First-principles data

Crystal & Symmetry & System & Method & Remark & Result \\
\hline
intermetallic YScAuAg & P4mm, #99 & - & r2SCAN+SOC & - & mean density of states in a window of roughly ±0.2 eV centred on E$_{F}$ 0.612 states/eV per atom; mean magnitude of the group velocity on the Fermi surface 4.763 10⁵ m/s \\
titanium aluminum tin carbide (Ti$_{4}$AlSnC$_{2}$) & P$\bar{6}$m2, #187 & - & r2SCAN+SOC & - & mean density of states in a window of roughly ±0.2 eV centred on E$_{F}$ 0.344 states/eV per atom \\
Ag3PSe4 & P-43m & - & GGA-PBEsol & - & mean density of states in a window of roughly ±0.2 eV centred on E$_{F}$ 0.197 states/eV per atom; G$_{H}$ 11.13 GPa; VRH Young's modulus 31.37 GPa; stiffness matrix element C11 66.33 GPa; stiffness matrix element C12 53.24 GPa; stiffness matrix element C44 15.88 GPa \\
Na2MoBr6 & R-3 & - & DFT-LDA & - & mean density of states in a window of roughly ±0.2 eV centred on E$_{F}$ 0.618 states/eV per atom; spin polarisation of the electronic states near the Fermi level 100 %; largest local spin magnetic moment μ$_{spin}$ 1.666 Bohr magnetons \\
InB$_{3}$P$_{2}$As$_{2}$ & Amm2, #38 & - & optB88-vdW & - & mean density of states in a window of roughly ±0.2 eV centred on E$_{F}$ 0.025 states/eV per atom \\
Ti6CuTeSe & P-6 & - & r²SCAN & - & mean density of states in a window of roughly ±0.2 eV centred on E$_{F}$ 0.600 states/eV per atom \\
(001) intermetallic CaSn$_{2}$Bi$_{2}$ surface & Cmcm, #63 & 6.9 Å slab & GGA-PBEsol & - & mean density of states in a window of roughly ±0.2 eV centred on E$_{F}$ 0.639 states/eV per atom \\
mercury tin selenide (HgSnSe) & Cmme, #67 & - & SCAN+rVV10 & - & mean density of states in a window of roughly ±0.2 eV centred on E$_{F}$ 0.117 states/eV per atom \\
Ti$_{2}$VIr$_{2}$CuGa$_{2}$ & P$\bar{4}$m2, #115 & - & HISS & - & mean density of states in a window of roughly ±0.2 eV centred on E$_{F}$ 0.163 states/eV per atom; spin polarisation of the electronic states near the Fermi level 46.43 %; largest local spin magnetic moment μ$_{spin}$ 2.459 Bohr magnetons \\
Al$_{4}$N$_{2}$AsSb & P3m1, #156 & pressure: 5 GPa & DFT-LDA & - & mean density of states in a window of roughly ±0.2 eV centred on E$_{F}$ 0.269 states/eV per atom \\
Cs$_{2}$RbNbOF$_{5}$ & I4mm, #107 & (100) plane strained biaxially by +2%, remaining dimensions unchanged & r²SCAN & - & mean density of states in a window of roughly ±0.2 eV centred on E$_{F}$ 0.555 states/eV per atom; strain energy per atom 2.871 meV atom⁻¹; mean biaxial stress (tension positive) 1.392 GPa \\
Hf3Ga2 & P4/mbm & - & MS-B86bl & - & mean density of states in a window of roughly ±0.2 eV centred on E$_{F}$ 1.038 states/eV per atom \\
(010) intermetallic YHfNi$_{2}$Al$_{4}$ surface & Amm2, #38 & 10.1 Å slab & HISS & - & mean density of states in a window of roughly ±0.2 eV centred on E$_{F}$ 0.316 states/eV per atom \\
intermetallic Ba$_{2}$CuZn & R3m, #160 & pressure: 3 GPa & rev-vdW-DF2 & - & mean density of states in a window of roughly ±0.2 eV centred on E$_{F}$ 0.873 states/eV per atom; mean magnitude of the group velocity on the Fermi surface 3.690 10⁵ m/s \\
titanium lithium antimonide (Ti$_{2}$LiSb$_{3}$) & P$\bar{4}$m2, #115 & - & GGA-PBEsol & - & mean density of states in a window of roughly ±0.2 eV centred on E$_{F}$ 0.733 states/eV per atom; G$_{H}$ 45.96 GPa; VRH Young's modulus 117.0 GPa; stiffness matrix element C11 128.2 GPa; stiffness matrix element C12 75.51 GPa; stiffness matrix element C13 52.14 GPa \\
intermetallic Ag$_{3}$CuIn$_{2}$ & Pm, #6 & [001]–[010] shear strain: +1.5% & r²SCAN & - & mean density of states in a window of roughly ±0.2 eV centred on E$_{F}$ 0.256 states/eV per atom; strain energy per atom 0.495 meV atom⁻¹; τ$_{shear}$ 0.534 GPa \\
titanium vanadium germanide (TiVGe) & P4/nmm, #129 & - & r²SCAN & - & mean density of states in a window of roughly ±0.2 eV centred on E$_{F}$ 0.543 states/eV per atom \\
intermetallic YIr$_{2}$In & P6$_{3}$/mmc, #194 & +1.5% axial strain in the [1$\bar{1}$00] direction & r²SCAN & doubtful: the average over energy may be far from the value at the Fermi level itself, and can even change the other way & mean density of states in a window of roughly ±0.2 eV centred on E$_{F}$ 0.951 states/eV per atom \\
intermetallic Mg$_{3}$Ca & Fm$\bar{3}$m, #225 & in the Mg$_{3}$La lattice & r²SCAN & doubtful: the k-mesh, or the interpolation on it, may be too coarse & mean density of states in a window of roughly ±0.2 eV centred on E$_{F}$ 0.530 states/eV per atom; mean magnitude of the group velocity on the Fermi surface 6.786 10⁵ m/s \\
(001) intermetallic Sc$_{5}$Co$_{2}$ surface & C2/c, #15 & 12.6 Å slab & GGA-PBEsol & - & mean density of states in a window of roughly ±0.2 eV centred on E$_{F}$ 1.095 states/eV per atom \\
ordered Zr$_{2.5}$Ti$_{0.5}$Si$_{2}$ & P4/m, #83 & - & GGA-PBEsol & - & mean density of states in a window of roughly ±0.2 eV centred on E$_{F}$ 0.849 states/eV per atom; G$_{H}$ 95.76 GPa; VRH Young's modulus 235.2 GPa; stiffness matrix element C11 283.1 GPa; stiffness matrix element C12 66.45 GPa; stiffness matrix element C13 99.90 GPa \\
intermetallic MnPt$_{2}$ & Immm, #71 & - & HSE12s & not the ground state & mean density of states in a window of roughly ±0.2 eV centred on E$_{F}$ 0.430 states/eV per atom; spin polarisation of the electronic states near the Fermi level -25.40 %; largest local spin magnetic moment μ$_{spin}$ 4.511 Bohr magnetons \\
barium magnesium lead oxide (Ba$_{6}$MgPbO$_{2}$) & Fm$\bar{3}$m, #225 & +1% (001) biaxial strain & MS0 & - & mean density of states in a window of roughly ±0.2 eV centred on E$_{F}$ 0.883 states/eV per atom \\
iridium zinc germanide (Ir$_{2}$ZnGe) & P4/mmm, #123 & - & DFT-LDA & - & mean density of states in a window of roughly ±0.2 eV centred on E$_{F}$ 0.377 states/eV per atom \\